Simulation summary

[r²SCAN+rVV10] AgAl2Se4 in I-4, tetragonal (remark: metallic, and in good metals electrons carry most of the heat): bulk over shear modulus = 4.39, longitudinal sound speed = 3.24 km/s, transverse sound speed = 1.35 km/s, mean sound speed = 1.53 km/s, Debye temperature = 156 K, minimum lattice thermal conductivity = 0.39 W/(m K)
[r²SCAN+rVV10] amorphous Nb51Ta49 oxide (remark: a learned potential made the glass; this method failed its lab check; its conductivities tend to be low): Allen-Feldman thermal conductivity at 300 K = 0.689 W/(m K), thermal diffusivity at 300 K = 0.327 mm²/s
[DFT-r2SCAN] lambda-BLaO3: mean Bader basin volume (La) = 17.9 Å³, mean Bader basin volume (B) = 1.5 Å³, mean Bader basin volume (O) = 14.2 Å³
[DFT-HSE06] Ag2O4SiZn in I-4, tetragonal: electronic permittivity = 3.63, refractive index = 1.91, birefringence = 0.027, reflectance below the gap = 0.097, electronic polarisability = 11.5 Å³ per formula unit
[DFT-r2SCAN] BRh in Pnma, orthorhombic: formation energy = -0.36 eV per atom
[DFT-r2SCAN] C32H26O6 in P-1, triclinic: r2SCAN gap without the coupling = 2.22 eV
[DFT-r2SCAN] MgIrAs in Pnma: quadrupole coupling size (As) = 44.0 MHz, highest NQR line (As) = 24.8 MHz
[r²SCAN+U and HSE06] CuNiO12V4 in C2, monoclinic: electronic permittivity = 4.17, ionic permittivity = 4.99, refractive index = 2.04, birefringence = 0.089, reflectance below the gap = 0.117, electronic polarisability = 28.8 Å³ per formula unit